Simulation summary

BiCs2ScTe4 (P2/m) was studied in PBEsol, where its ε_∞ (isotropic average) equals 9.671 and its polarization-averaged long-wavelength refractive index equals 3.110.
Measurements on N3Na (R-3m) find an electronic permittivity of 2.2, a refractive index of 1.38 (in the basal plane) and a size of the birefringence of 0.36 (at 589 nm). Within r²SCAN, β-N3Na is found to have an ε_∞ (isotropic average) of 2.272, a polarization-averaged long-wavelength refractive index of 1.508 and a birefringence (n_e − n_o) of 0.404.
Cl6Cs2NaRh (Fm-3m) was studied in PBEsol (remark: doubtful), where its ε_∞ (isotropic average) equals 3.442 and its polarization-averaged long-wavelength refractive index equals 1.855.
Experimentally, unstrained CaO3Si (pseudowollastonite, C2/c) has a refractive index of 1.611 (at 589 nm). two-layer pseudowollastonite (CaO3Si) (+2.4% axial strain along [001] at fixed cross-section) was studied in r²SCAN+D3(BJ)-ATM, where its ε_∞ (isotropic average) equals 2.701 and its polarization-averaged long-wavelength refractive index equals 1.644.
BiNbO6Sr2 (R-3) was studied in LDA, where its ε_∞ (isotropic average) equals 6.053, its polarization-averaged long-wavelength refractive index equals 2.460 and its birefringence (n_e − n_o) equals -0.021.
InAl3PAs3 (Pmm2) (at 2 GPa) was studied in PBEsol (remark: doubtful), where its ε_∞ (isotropic average) equals 9.945 and its polarization-averaged long-wavelength refractive index equals 3.154.
CN2Si (Pmn21) ((001) in-plane biaxial strain of +3%, no out-of-plane cell relaxation) was studied in PBEsol+D3(BJ), where its ε_∞ (isotropic average) equals 5.706 and its polarization-averaged long-wavelength refractive index equals 2.389.
Within PBEsol, AlNaSe2SnTe2 (C2) is found to have an ε_∞ (isotropic average) of 6.970 and a polarization-averaged long-wavelength refractive index of 2.640.
Within r²SCAN+D4, wurtzite-stannite Cu2MgS4Si (+1.5% (001) biaxial strain) is found to have an ε_∞ (isotropic average) of 5.980 and a polarization-averaged long-wavelength refractive index of 2.445.
Within LDA, In2LiNaO4 (I-4) is found to have an ε_∞ (isotropic average) of 3.953, a polarization-averaged long-wavelength refractive index of 1.988 and a birefringence (n_e − n_o) of 0.072.
Ba3Sc2S6 (I4/mmm) was studied in PBEsol (remark: doubtful), where its ε_∞ (isotropic average) equals 6.068 and its polarization-averaged long-wavelength refractive index equals 2.463.
KLiSe (Pnma) was studied in PBEsol, where its ε_∞ (isotropic average) equals 4.282 and its polarization-averaged long-wavelength refractive index equals 2.069.